Formula & Symmetry & Theory & ΔE_f [eV/atom] \\
\hline
CaPtH4 & Immm & GGA-PBEsol & -0.53 \\